DFT results

## Pu2RuPb (P4/mmm)
r2SCAN results
sizes of spin moments (with spin-orbit coupling, Pu): 4.54 μB

## SnVF$_2$ (C2/m)
r2SCAN+U+rVV10 results
sizes of spin moments (with spin-orbit coupling, V): 2.26 μB

## OsOF$_3$ (P2$_1$2$_1$2$_1$)
r2SCAN results
sizes of spin moments (with spin-orbit coupling, Os): 0.73 μB

## Sc2MnPtC (P4/mmm)
r2SCAN results
sizes of spin moments (with spin-orbit coupling, Mn): 2.87 μB

## Ag$_2$NpI$_8$ (C2/m)
r2SCAN+rVV10 results
sizes of spin moments (with spin-orbit coupling, Np): 3.02 μB

## Rb2Tl3OsO6 (C2/m)
r2SCAN results
sizes of spin moments (with spin-orbit coupling, Os): 0.42 μB
net spin moment (with spin-orbit coupling): 0.93 μB per formula unit

## K$_3$Ac$_2$NpSe$_6$ (C2/m)
r2SCAN+rVV10 results
sizes of spin moments (with spin-orbit coupling, Np): 3.62 μB

## Ba$_6$NiPt (P$\bar{3}$1c)
r2SCAN results
sizes of spin moments (with spin-orbit coupling, Ni): 0.16 μB
net spin moment (with spin-orbit coupling): 0.21 μB per formula unit